We ran r2SCAN on SrCu2In3 in P6/mmm and found that its formation energy is -0.25 eV per atom.

We ran PBEsol on NiAg2In in I4/mmm, No. 139 and found that its formation energy is 0.03 eV per atom.